1. Mo2K2O7 (space group P-1), at 300 K: r2SCAN ω at 50% κph accumulation (100 nm grains) 46 1/cm, ω at 90% κph accumulation (100 nm grains) 383 1/cm
2. ReN2 (space group P21/c): r2SCAN ρ × λ (worst axis) 316 ×10⁻¹⁶ Ω m²
3. Au2RbCs3AsP (space group Pm): LDA ΔHf -0.56 eV/atom
4. WMnIr2 (space group I4/mmm): r²SCAN with spin–orbit coupling μ_orb of Mn (spins ∥ c) 0.059 μB, orbital moment μL of Mn for spins parallel to the a axis 0.047 μB
5. AlPtU(0001) surface (space group P-62m), terminated by Pt2Al3 over U3Pt: r2SCAN WF 4.69 eV
6. CaO(100)/GeAsSe(001) junction: r²SCAN+rVV10 separation work 0.35 J m-2, shortest interatomic distance across the interface 2.99 angstrom, potential step due to the interface dipole -0.48 eV
7. IrNiTi (space group P63/mmc): PBEsol with spin–orbit coupling λep 0.33, relative contribution of the three lowest phonon branches to λ 21 %, superconducting transition temperature 0.00 K, superconducting critical temperature Tc (anisotropic calculation) 0.00 K, phonon-enhanced Sommerfeld coefficient 5.9 mJ/(K² mol of formula units), density of states at the Fermi level for both spins 0.63 per eV per atom
8. blödite-type Na2Cd(SO4)2·4H2O: r2SCAN 1D u_rms(Na) at 0 K 0.071 angstrom, 1D u_rms(Cd) at 0 K 0.044 angstrom, 1D u_rms(H) at 0 K 0.139 angstrom, 1D u_rms(S) at 0 K 0.047 angstrom, 1D u_rms(O) at 0 K 0.070 angstrom